HgCdPo2 in Pnma, (1 0 0) facet / r2SCAN+rVV10 / VBM depth below vacuum 4.7 eV
SmPdGa in Pnma / DFT-r2SCAN / imaginary part of the interband dielectric function at 3 eV 9.5 / imaginary part of the interband dielectric function at 5 eV 7.7